{"formula": "Ti7Mo", "sg": "P4/mmm", "xc": "HSE06", "unit cell volume [Å³]": 134.6, "number of formula units Z": 1}
{"formula": "Y-Cu-Ag-Sn compound Y2CuAgSn", "sg": "Amm2, #38", "xc": "PBEsol", "unit cell volume [Å³]": 217.2, "number of atoms in the cell": 10}
{"formula": "potassium strontium antimonide K5Sr2Sb3", "sg": "I4/mmm, #139", "xc": "PET-MAD-S 1.6 (machine-learned potential)", "unit cell volume (Z = 2) [Å³]": 837.1}
{"formula": "scandium sulfide ScS2", "sg": "P42/nmc, #137", "xc": "r2SCAN+rVV10", "unit cell volume [Å³]": 117.3, "number of atoms in the cell": 6}
{"formula": "rubidium sodium iron fluoride Rb2NaFe2F7", "sg": "I4/mmm, #139", "xc": "PBE+U", "unit cell volume (Z = 2) [Å³]": 390.7}
{"formula": "bismite (bismuth oxide)", "xc": "r2SCAN", "unit cell volume [Å³]": 332.5, "number of formula units Z": 4}
{"formula": "MnTe (manganese telluride)", "sg": "I-4m2, #119", "xc": "PET-OMat-S (machine-learned potential)", "remark": "doubtful", "unit cell volume (4 atoms) [Å³]": 130.0}
{"formula": "K3CuF6", "sg": "Fm-3m", "xc": "r2SCAN", "unit cell volume (40 atoms) [Å³]": 648.8, "volume per atom [Å³]": 16.22}